Simulation summary

r2SCAN meta-GGA run on GeNb3S6 in P6322 finished: shear modulus of elasticity = 49.9 GPa, Young's modulus (Y) = 120 GPa, Poisson ratio = 0.20, ρ = 4.55 g/cm3, bulk modulus = 64.1 GPa, universal elastic anisotropy index = 0.63 [experiment: GeNb3S6 (2H-NbS2 superstructure, hexagonal): density 4.64 g/cm³ (calculated from lattice parameters, X-ray)]
r2SCAN meta-GGA run on Li4CoFeS4 in P1 finished: shear modulus of elasticity = 25 GPa, Young's modulus (Y) = 64 GPa
r2SCAN meta-GGA run on Zr2Rh2Sn in P4/mbm finished: shear modulus of elasticity = 51.5 GPa, Young's modulus (Y) = 139 GPa, Poisson ratio = 0.35, ρ = 9.03 g/cm3, bulk modulus = 158 GPa, universal elastic anisotropy index = 0.14
r2SCAN meta-GGA run on HfCo₂B₂ in I4/mmm, No. 139 finished: shear modulus of elasticity = 180 GPa, Young's modulus (Y) = 440 GPa
r2SCAN meta-GGA run on LaScNpO₆ in P-31c, No. 163 finished: shear modulus of elasticity = 47.2 GPa, Young's modulus (Y) = 126 GPa, Poisson ratio = 0.33, ρ = 6.36 g/cm3, bulk modulus = 116 GPa, universal elastic anisotropy index = 0.77
r²SCAN+U run on MnAsO₄ in P2₁/c, No. 14 finished: shear modulus of elasticity = 46 GPa, Young's modulus (Y) = 114 GPa
r2SCAN meta-GGA run on rock-salt PbTe in Fm-3m finished: shear modulus of elasticity = 26 GPa, Young's modulus (Y) = 65 GPa [experiment: shear modulus 21.1 GPa (rock salt, ultrasonic sound velocity), Young's modulus 54.1 GPa (rock salt, ultrasonic sound velocity)]
r²SCAN+rVV10 run on C₆H₆Au₂N₄Sn in C2/c, No. 15 finished: shear modulus of elasticity = 7.4 GPa, Young's modulus (Y) = 19.6 GPa, Poisson ratio = 0.32, ρ = 3.73 g/cm3, bulk modulus = 10.7 GPa, universal elastic anisotropy index = 7.9
r²SCAN+U run on CoTiO₃ in R3c, No. 161 finished: shear modulus of elasticity = 77 GPa, Young's modulus (Y) = 204 GPa
r2SCAN meta-GGA run on LaZn₂P₂ in P-3m1, No. 164 finished: shear modulus of elasticity = 39.3 GPa, Young's modulus (Y) = 102 GPa, Poisson ratio = 0.30, ρ = 5.49 g/cm3, bulk modulus = 82.0 GPa, universal elastic anisotropy index = 0.78
r²SCAN+rVV10 run on In₇Br₉ in Pa-3, No. 205 finished: shear modulus of elasticity = 9.3 GPa, Young's modulus (Y) = 23.9 GPa, Poisson ratio = 0.28, ρ = 5.11 g/cm3, bulk modulus = 18.1 GPa, universal elastic anisotropy index = 0.08
r²SCAN+rVV10 run on C₂₀H₁₂Cl₄N₂O₂ in P-1, No. 2 finished: shear modulus of elasticity = 7.8 GPa, Young's modulus (Y) = 19.7 GPa, Poisson ratio = 0.27, ρ = 1.66 g/cm3, bulk modulus = 12.3 GPa, universal elastic anisotropy index = 4.4
r2SCAN meta-GGA run on Y₆CO₃N₂ in C2/m, No. 12 finished: shear modulus of elasticity = 110 GPa, Young's modulus (Y) = 266 GPa, Poisson ratio = 0.22, ρ = 5.92 g/cm3, bulk modulus = 156 GPa, universal elastic anisotropy index = 0.02
r2SCAN meta-GGA run on HfAg in P4/nmm, No. 129 finished: shear modulus of elasticity = 54.3 GPa, Young's modulus (Y) = 143 GPa, Poisson ratio = 0.31, ρ = 12.3 g/cm3, bulk modulus = 127 GPa, universal elastic anisotropy index = 1.1
r2SCAN meta-GGA run on La₃Y₂Pd₂ in C2/m, No. 12 finished: shear modulus of elasticity = 18.2 GPa, Young's modulus (Y) = 47.5 GPa, Poisson ratio = 0.31, ρ = 6.43 g/cm3, bulk modulus = 39.0 GPa, universal elastic anisotropy index = 0.73
r²SCAN+rVV10 run on orthorhombic PdS2 in Pbca finished: shear modulus of elasticity = 26.9 GPa, Young's modulus (Y) = 69.0 GPa, Poisson ratio = 0.28, ρ = 4.95 g/cm3, bulk modulus = 35.6 GPa, universal elastic anisotropy index = 13 [experiment: density 4.71 g/cm³ (orthorhombic)]
r2SCAN meta-GGA run on Sr₂RuCuN in P4/mmm, No. 123 finished: shear modulus of elasticity = 38.0 GPa, Young's modulus (Y) = 96.8 GPa, Poisson ratio = 0.27, ρ = 5.42 g/cm3, bulk modulus = 62.7 GPa, universal elastic anisotropy index = 3.0
r2SCAN meta-GGA run on GaAl₇N₈ in Cm, No. 8 finished: shear modulus of elasticity = 130 GPa, Young's modulus (Y) = 323 GPa
r2SCAN meta-GGA run on YMn₂Ge₂ in I4/mmm, No. 139 finished: shear modulus of elasticity = 51.3 GPa, Young's modulus (Y) = 128 GPa, Poisson ratio = 0.25, ρ = 6.31 g/cm3, bulk modulus = 84.7 GPa, universal elastic anisotropy index = 0.01 [experiment: density 6.63 g/cm³ (ThCr2Si2 type, powder, 293 K, from lattice constants, neutron diffraction)]
r²SCAN+U run on AgVTeO6 in P-31c finished: shear modulus of elasticity = 28 GPa, Young's modulus (Y) = 75 GPa
r2SCAN meta-GGA run on LaMgIn₅ in P4/mmm, No. 123 finished: shear modulus of elasticity = 23.6 GPa, Young's modulus (Y) = 60.8 GPa, Poisson ratio = 0.29, ρ = 6.49 g/cm3, bulk modulus = 46.7 GPa, universal elastic anisotropy index = 0.49
r²SCAN+U run on AgFe₄F₁₄ in P-1, No. 2 finished: shear modulus of elasticity = 25 GPa, Young's modulus (Y) = 54 GPa
r2SCAN meta-GGA run on orthorhombic MnAl₆ finished: shear modulus of elasticity = 69.1 GPa, Young's modulus (Y) = 165 GPa, Poisson ratio = 0.20, ρ = 3.39 g/cm3, bulk modulus = 90.9 GPa, universal elastic anisotropy index = 0.25 [experiment: density 3.31 g/cm³ (X-ray density, X-ray diffraction)]
r2SCAN meta-GGA run on KLiBeH₄ in P6₃, No. 173 finished: shear modulus of elasticity = 13 GPa, Young's modulus (Y) = 34 GPa
r2SCAN meta-GGA run on Sn3(PO4)F3 in R3 finished: shear modulus of elasticity = 14.3 GPa, Young's modulus (Y) = 33.9 GPa, Poisson ratio = 0.19, ρ = 4.41 g/cm3, bulk modulus = 17.2 GPa, universal elastic anisotropy index = 1.2
r2SCAN meta-GGA run on Co₂IrPd₆Pt in P4/mmm, No. 123 finished: shear modulus of elasticity = 75 GPa, Young's modulus (Y) = 201 GPa
r2SCAN meta-GGA run on SrPtO₃ in Cmcm, No. 63 finished: shear modulus of elasticity = 77.0 GPa, Young's modulus (Y) = 200 GPa, Poisson ratio = 0.30, ρ = 8.82 g/cm3, bulk modulus = 161 GPa, universal elastic anisotropy index = 0.58
r2SCAN meta-GGA run on PdSb₂O₆ in P-31m, No. 162 finished: shear modulus of elasticity = 64.8 GPa, Young's modulus (Y) = 169 GPa, Poisson ratio = 0.30, ρ = 6.69 g/cm3, bulk modulus = 127 GPa, universal elastic anisotropy index = 0.57
r2SCAN meta-GGA run on LiAlW2Si3N8 in Pm finished: shear modulus of elasticity = 91 GPa, Young's modulus (Y) = 228 GPa
r²SCAN+U run on Mg₄VO₅ in R-3m, No. 166 finished: shear modulus of elasticity = 129 GPa, Young's modulus (Y) = 309 GPa
r2SCAN meta-GGA run on Ca₅Al₂ in Ibam, No. 72 finished: shear modulus of elasticity = 19.2 GPa, Young's modulus (Y) = 47.2 GPa, Poisson ratio = 0.23, ρ = 1.89 g/cm3, bulk modulus = 28.7 GPa, universal elastic anisotropy index = 0.14
r²SCAN+U run on Fe₂TcO₅ in C2/c, No. 15 finished: shear modulus of elasticity = 100 GPa, Young's modulus (Y) = 261 GPa